DFT results

Calculations on K2SrZnBi2 (space group R-3m) with HSE06 yield a formation energy from the elements of -0.51 eV atom⁻¹.
Calculations on Mg3Ti2O7 (space group P-1) with r²SCAN yield a ρ of 3.48 g cm⁻³, a formation energy with respect to competing phases of 65 meV atom⁻¹ and an energy of cohesion of 6.00 eV atom⁻¹.
Calculations on Rb2BaSnPo4 (space group I-42m) with r²SCAN+rVV10 yield a shear modulus μ of 5 GPa and an elastic modulus (E) of 14 GPa.
With PET-OMat-S (machine-learned potential), we obtain for B2 NiAl a longitudinal wave velocity of the polycrystalline aggregate of 6.571 km s⁻¹, a transverse sound velocity vt of the polycrystalline aggregate of 3.523 km s⁻¹ and an elastic-constant Debye temperature TD of 511.4 K.
With linear response in PBEsol, we obtain for BaRhPbBi (space group Cmcm, No. 63) a λe-ph of 0.56.
With GGA-PBEsol, we obtain for AlIn2P2As (space group I-4m2) (remark: doubtful) an εs of 13.9.
Calculations on CsHoS₂ (space group R-3m, No. 166) with r²SCAN+rVV10 (remark: 4f moments left out) yield a net spin moment of 0.00 μB/atom.
With r²SCAN, we obtain for LiRhAs (space group Pnma) a computed bandgap of 0.00 eV.